Calculations on Ba2SrCl6 [P-3m1] with HSE06 yield a theoretical band gap of 6.74 eV.

Calculations on PHSF2 [#14] with r2SCAN+D4 yield a net moment of 0.00 μB/atom.